Simulation summary

According to PBE+D3(BJ), a two-dimensional crystal of orthorhombic lutetium lanthanum telluride LuLaTe₆ in Amm2 (1 monolayer) has a cleavage energy Ecl of 0.45 J m-2.
At the PBE+D3(BJ) level, a two-dimensional crystal of CdI2-type HfS₂ (4 ML) shows a cleavage energy Ecl of 0.43 J m-2.
At the r2SCAN+D3(BJ) level, a two-dimensional crystal of trigonal Zn₃SiSe in P3m1 (2 ML) shows a cleavage energy Ecl of 0.42 J m-2.
According to PBE+D3(BJ), a two-dimensional crystal of monoclinic SnSSe in C2/m (2 ML) has a cleavage energy Ecl of 0.34 J m-2.
At the LDA level, a two-dimensional crystal of trigonal hafnium oxide HfO₂ in P3̄m1 (1 monolayer) shows a cleavage energy Ecl of 0.10 J m-2.
According to PBE+D3(BJ), a two-dimensional crystal of trigonal Pd₃P₂S₈ in P3̄m1 (2 ML) has a cleavage energy Ecl of 0.45 J m-2.
At the r2SCAN+D3(BJ) level, a two-dimensional crystal of monoclinic ordered GaSe₀.₂₅S₀.₇₅ in Cm (2 ML) shows a cleavage energy Ecl of 0.27 J m-2.
At the PET-OMat-S+D3(BJ) (machine-learned potential) level, a two-dimensional crystal of monoclinic indium gallium selenide In₂GaSe₃ in Cm (2 ML) shows a cleavage energy Ecl of 0.32 J m-2.
At the PBE+D3(BJ) level, a two-dimensional crystal of monoclinic In₃Ga₃S₂Se₄ in Cm (1 monolayer) shows a cleavage energy Ecl of 0.30 J m-2.
At the PBE+D3(BJ) level, a two-dimensional crystal of CdI2-type NiO₂ (1 monolayer) shows a cleavage energy Ecl of 0.32 J m-2.
According to PBE+D3(BJ), a two-dimensional crystal of CdI2-type HfSe₂ (2 ML) has a cleavage energy Ecl of 0.46 J m-2.
At the rVV10 level, a two-dimensional crystal of monoclinic ordered FeS₀.₅Se₀.₅ in P2₁/m (1 monolayer) (remark: doubtful) shows a cleavage energy Ecl of 0.45 J m-2.